Simulation summary

## LaZrAu2Ga2 (P-6m2)
r²SCAN results
site-projected magnetic moment of La: 0.13 Bohr magnetons
site-projected magnetic moment of Zr: 0.18 Bohr magnetons

## C2/c LiTa3O8 (110) covered by Fm-3m Ag (110)
r2SCAN+rVV10 results
remark: this method failed a lab check: work of separation
work of separation W_sep: 0.578 J/m²

## Np2NCl3 (C2/m)
r2SCAN+U results
distance to the convex hull: 0.0 meV per atom
density ρ: 6.54 g/cc

## SrAu6Sn2 (P4/mmm)
r²SCAN results
elastic constant C11: 115 GPa
elastic constant C12: 53.7 GPa
elastic constant C13: 76.7 GPa
elastic constant C33: 130 GPa
elastic constant C44: 19.2 GPa
elastic constant C66: 5.1 GPa